triclinic InGa3Al2P2As4 (P1, no. 1); HSE06 hybrid DFT (remark: doubtful: it includes the strain energy of another functional's geometry); ΔH_mix relative to Ga2AlPAs2 (Cm) and In2AlPAs2 (Cm) 9.495 meV per atom